1. SbNO (Cc), (001)-plane biaxial strain: -0.5%: BEEF-vdW lowest zone-center optical phonon frequency (negative if imaginary) 127.8 cm⁻¹
2. YZr₄O₉ (P1), 5 GPa: PET-OMat-S (machine-learned potential) mean atomic volume 12 Å³ per atom
3. Ag₂ZnSnS₃Te (Cm): r²SCAN unit cell dimension a 8.162 Å, unit cell dimension b 7.838 Å, c 7.432 Å, theoretical density 5.209 g/cm^3, nearest-neighbor distance averaged over all atoms 2.449 Å, β (conventional cell) 123.3 deg
4. SrSe₃ (P4̄2₁m): HSE calculated VBM–CBM gap 2.0 eV
5. RbLiAg₂Se₂ (C2/m): GGA-PBEsol low-frequency dielectric constant 9
6. NpMoO₄(OH)₂ (P1̄): r²SCAN hole effective mass along a direction 14° from [011̄] 2.0 m_0, effective mass of holes at 15° to the a-axis 2.2 m_0, hole effective mass along a direction 14° from [11̄1̄] 18 m_0
7. amorphous Fe₀.₇₄Si₀.₁₃B₀.₀₉Zr₀.₀₃Cu₀.₀₁: r²SCAN (remark: a learned potential made the glass) harmonic c_V at 500 K 0.482 kJ/(kg K), harmonic c_V at 600 K 0.489 kJ/(kg K)
8. Na5Hf2F13 (C2/m), electrons: r2SCAN with spin–orbit coupling thermopower at 300 K for a doping level of 1e+18 cm⁻³ -434 uV/K, thermopower at 300 K for a doping level of 1e+19 cm⁻³ -240 uV/K, thermopower at 300 K for a doping level of 1e+20 cm⁻³ -90 uV/K, thermopower at 300 K for a doping level of 1e+21 cm⁻³ -88 uV/K
9. Ir₃PtCu₄ (P4/mmm): r²SCAN formation energy per atom 0.2 eV/atom
10. Ni₃Au₂Sn₂ (R3̄m): r²SCAN principal EFG component V_zz at the Sn site 15.0 ×10²¹ V/m², tin electric field gradient (EFG) asymmetry parameter 0.00
11. TiCo₆Ge₆ (P6/mmm), under uniaxial strain of -1% in the [112̄0] direction: r²SCAN mean density of states in a window of roughly ±0.4 eV centred on E_F 0.639 states/eV per atom, energy relative to the unstrained structure 1.230 meV per atom, σ (uniaxial, tension positive) -2.825 GPa
12. Mn4Co3 (I4/mmm): r²SCAN bulk modulus K 162 GPa